La2Ni3Si2 (space group P21/c) by DFT (PBEsol) => unscreened plasma energy ħω_pl 1.8 eV, rms Fermi velocity 0.19 ×10⁶ m/s, total density of states at EF (spin up + spin down) 0.62 per eV per atom, Eliashberg coupling constant λ 0.48, electron-phonon coupling parameter for transport 0.48, phonon energy ħω where cumulative λtr(ω) reaches λtr/2 12 meV
IrV3Hf2 (space group #166) by r2SCAN meta-GGA => unscreened plasma energy ħω_pl 3.1 eV, rms Fermi velocity 0.40 ×10⁶ m/s, total density of states at EF (spin up + spin down) 0.38 per eV per atom, Eliashberg coupling constant λ 0.16, electron-phonon coupling parameter for transport 0.16, phonon energy ħω where cumulative λtr(ω) reaches λtr/2 28 meV
YRhGe (space group Pnma) by r2SCAN meta-GGA => plasma frequency along the a axis 2.5 eV, Drude plasma frequency along b 3.5 eV, c-axis plasma frequency 3.0 eV
AlIr2TaCa (space group #119) by PBEsol with spin–orbit coupling => plasma frequency along the a axis 3.1 eV, c-axis plasma frequency 3.7 eV
η-MgZn2 (space group P63/mmc) by r2SCAN meta-GGA => unscreened plasma energy ħω_pl 5.3 eV, rms Fermi velocity 0.86 ×10⁶ m/s, total density of states at EF (spin up + spin down) 0.23 per eV per atom, Eliashberg coupling constant λ 0.31, electron-phonon coupling parameter for transport 0.30, phonon energy ħω where cumulative λtr(ω) reaches λtr/2 16 meV
CaRuAsF (space group P4/nmm) by r2SCAN meta-GGA => unscreened plasma energy ħω_pl 2.7 eV, rms Fermi velocity 0.44 ×10⁶ m/s, total density of states at EF (spin up + spin down) 0.23 per eV per atom, Eliashberg coupling constant λ 0.19, electron-phonon coupling parameter for transport 0.19, phonon energy ħω where cumulative λtr(ω) reaches λtr/2 19 meV
Al2Zr3 (space group #136) by r2SCAN meta-GGA => plasma frequency along the a axis 2.2 eV, c-axis plasma frequency 3.6 eV
SrAu2Al5 (space group Immm) by PBEsol with spin–orbit coupling => plasma frequency along the a axis 5.3 eV, Drude plasma frequency along b 4.1 eV, c-axis plasma frequency 4.2 eV
Hf2N (space group #164) by r2SCAN meta-GGA => plasma frequency along the a axis 4.1 eV, c-axis plasma frequency 4.5 eV
SnAuCa (space group #44) by r2SCAN meta-GGA => plasma frequency along the a axis 3.4 eV, Drude plasma frequency along b 3.8 eV, c-axis plasma frequency 3.2 eV
Zr2N (space group #141) by r2SCAN meta-GGA => unscreened plasma energy ħω_pl 3.3 eV, rms Fermi velocity 0.38 ×10⁶ m/s, total density of states at EF (spin up + spin down) 0.45 per eV per atom, Eliashberg coupling constant λ 0.48, electron-phonon coupling parameter for transport 0.52, phonon energy ħω where cumulative λtr(ω) reaches λtr/2 21 meV
PtSi2 (space group #58) by PBEsol with spin–orbit coupling => unscreened plasma energy ħω_pl 3.9 eV, rms Fermi velocity 0.51 ×10⁶ m/s, total density of states at EF (spin up + spin down) 0.35 per eV per atom, Eliashberg coupling constant λ 0.38, electron-phonon coupling parameter for transport 0.38, phonon energy ħω where cumulative λtr(ω) reaches λtr/2 19 meV
WTa3 (space group #123) by PBEsol with spin–orbit coupling => unscreened plasma energy ħω_pl 8.1 eV, rms Fermi velocity 0.63 ×10⁶ m/s, logarithmic average phonon frequency ω_log 14 meV, coupling-weighted RMS phonon energy 16 meV, λ⟨ω²⟩ 160 meV², energy below which phonons contribute 50% of the EPC constant λ 15 meV
TmNiGa (space group Pnma) by r2SCAN meta-GGA => unscreened plasma energy ħω_pl 3.7 eV, rms Fermi velocity 0.41 ×10⁶ m/s, total density of states at EF (spin up + spin down) 0.53 per eV per atom, Eliashberg coupling constant λ 0.48, electron-phonon coupling parameter for transport 0.48, phonon energy ħω where cumulative λtr(ω) reaches λtr/2 11 meV
TmPd2Sn (space group Fm-3m) by r2SCAN meta-GGA => unscreened plasma energy ħω_pl 4.8 eV, rms Fermi velocity 0.62 ×10⁶ m/s, logarithmic average phonon frequency ω_log 6.0 meV, coupling-weighted RMS phonon energy 7.6 meV, λ⟨ω²⟩ 57 meV², energy below which phonons contribute 50% of the EPC constant λ 5.5 meV
CaNi2Ge2 (space group I4/mmm) by r2SCAN meta-GGA => plasma frequency along the a axis 5.4 eV, c-axis plasma frequency 5.3 eV
CuZr3O (space group #63) by r2SCAN meta-GGA => plasma frequency along the a axis 4.2 eV, Drude plasma frequency along b 2.2 eV, c-axis plasma frequency 2.3 eV
Hf3Te2 (space group #139) by r2SCAN meta-GGA => unscreened plasma energy ħω_pl 3.0 eV, rms Fermi velocity 0.49 ×10⁶ m/s, total density of states at EF (spin up + spin down) 0.36 per eV per atom, Eliashberg coupling constant λ 0.37, electron-phonon coupling parameter for transport 0.48, phonon energy ħω where cumulative λtr(ω) reaches λtr/2 7.9 meV
PtBaSi (space group #198) by r2SCAN meta-GGA => unscreened plasma energy ħω_pl 2.5 eV, rms Fermi velocity 0.53 ×10⁶ m/s, logarithmic average phonon frequency ω_log 16 meV, coupling-weighted RMS phonon energy 24 meV, λ⟨ω²⟩ 94 meV², energy below which phonons contribute 50% of the EPC constant λ 14 meV
InPtLu (space group #189) by r2SCAN meta-GGA => plasma frequency along the a axis 3.3 eV, c-axis plasma frequency 5.5 eV
rock-salt LaTe (space group #225) by r2SCAN meta-GGA => unscreened plasma energy ħω_pl 4.9 eV, rms Fermi velocity 0.66 ×10⁶ m/s, total density of states at EF (spin up + spin down) 0.74 per eV per atom, Eliashberg coupling constant λ 0.48, electron-phonon coupling parameter for transport 0.63, phonon energy ħω where cumulative λtr(ω) reaches λtr/2 8.3 meV
Ti6CN (space group #163) by r2SCAN meta-GGA => plasma frequency along the a axis 1.9 eV, c-axis plasma frequency 1.6 eV
Ru2LaPN (space group #63) by r2SCAN meta-GGA => unscreened plasma energy ħω_pl 3.7 eV, rms Fermi velocity 0.36 ×10⁶ m/s, logarithmic average phonon frequency ω_log 18 meV, coupling-weighted RMS phonon energy 26 meV, λ⟨ω²⟩ 560 meV², energy below which phonons contribute 50% of the EPC constant λ 16 meV
CdTi2C MAX phase by r2SCAN meta-GGA => unscreened plasma energy ħω_pl 4.2 eV, rms Fermi velocity 0.48 ×10⁶ m/s, logarithmic average phonon frequency ω_log 24 meV, coupling-weighted RMS phonon energy 37 meV, λ⟨ω²⟩ 320 meV², energy below which phonons contribute 50% of the EPC constant λ 28 meV